Simulation summary

compound  space group  method  result
GeIn2Te4  I-4, No. 82  HSE06 + spin-orbit coupling  undoped Seebeck coefficient with scattering by density of states (600 K) -234 μV/K; undoped Seebeck coefficient with scattering by density of states (900 K) -99 μV/K
Cmcm CaSO4(010) on P43212 ZnP2(001)  -  r2SCAN+rVV10  work of separation 0.484 J/m²; shortest distance across 2.17 Å; interface dipole -0.457 eV